Within r2SCAN, Ni3Co2La (Cmmm, no. 65) is found to have a unit cell volume of 173.0 Å³ and a number of atoms in the cell of 12.
Within r2SCAN, Os2MnZr3 (P4/mmm, no. 123) is found to have a conventional cell volume of 107.2 Å³ and a number of atoms in the cell of 6.
Within PET-MAD-S 1.6 (machine-learned potential), Zn3CdS4 (P-43m, no. 215) is found to have a volume of the conventional unit cell (8 atoms) of 167.4 Å³.
Fe2PdSn (P21/m) was studied in r2SCAN, where its volume of the unit cell equals 505.9 Å³, its number of formula units Z equals 8 and its volume per atom equals 15.81 Å³.
VTiSi4 (Amm2, no. 38) was studied in PBE, where its cell volume equals 164.5 Å³ and its number of atoms in the cell equals 12.
Na2Pd2USe4 (C2/m) was studied in r2SCAN, where its unit cell volume (18 atoms) equals 407.3 Å³ and its volume per atom equals 22.63 Å³.
Within r2SCAN, Hg2CdZnS3Se (Pm, no. 6) is found to have a unit-cell volume (8 atoms) of 199.6 Å³.
zinc-blende indium nitride was studied in B1WC, where its cell volume equals 121.8 Å³ and its number of formula units Z equals 4.